DFT results

crystal & symmetry & theory & r2SCAN band gap with spin-orbit coupling [eV] \\
\hline
W2MoTe2Se4 & P3m1 & r²SCAN + SOC & 0.30 \\
RbTl₂In₃Cl₆ & C2/m, no. 12 & r²SCAN + SOC & 2.36 \\
Pb₂HfO₆ & P4₂/mnm, no. 136 & r²SCAN + SOC & 1.14 \\
C₃₀H₂₂N₆ & P1̄, no. 2 & r²SCAN + SOC & 0.99 \\
K₂PbCl₄F₂ & C2/m, no. 12 & r²SCAN + SOC & 2.20 \\
Te₄O₉ & R3̄, no. 148 & r²SCAN + SOC & 2.82 \\
Fr₂PdH₆ & Fm3̄m, no. 225 & r²SCAN + SOC & 3.67 \\
C17H15NO4 & P1 & r²SCAN + SOC & 2.63 \\